| crystal | space group | system | method | remark | E_surf [J m-2] |
|---|---|---|---|---|---|
| Ca4Hf3TiO12 | I4mm | (001)-oriented surface | r2SCAN+rVV10 | may be polar | 2.45 |
| Mg2Zn3SeS4 | I-4m2 | (100) surface | DFT-r2SCAN | - | 0.55 |
| V5SiB2 | I4/mcm | (102)-oriented surface | DFT-r2SCAN | - | 3.26 |
| MnCoP | Pnma | (101)-oriented surface | DFT-r2SCAN | - | 1.75 |
| ZnMnTi2O6 | R3 | (10-14)-oriented surface | r2SCAN+U | - | 1.28 |
| half-Heusler ZrPdGe | F-43m | (110)-oriented surface, 8.6 Å thick film | LAK | doubtful: it includes the strain energy of another functional's geometry | 1.76 |
| RhAsP | P21/c | (100)-oriented surface, 10.9 Å thick film | SCAN+rVV10 | doubtful: it includes the strain energy of another functional's geometry | 1.34 |
| ZnRh2O4 | Fd-3m | (100) surface | DFT-r2SCAN | may be polar | 1.91 |
| Y3WB7 | Cmcm | (100)-oriented surface, terminated by Y3WB7 over Y3WB7 | DFT-r2SCAN | - | 2.64 |
| MoCr4 | I4/m | (101)-oriented surface, 10.6 Å thick film | BEEF-vdW | doubtful: it includes the strain energy of another functional's geometry | 3.38 |
| CdZnGa4S8 | P-4 | (120)-oriented surface | r2SCAN+rVV10 | - | 0.94 |
| Cs2RuO4 (cesium ruthenate) | Pnma | (102)-oriented surface | DFT-r2SCAN | - | 0.22 |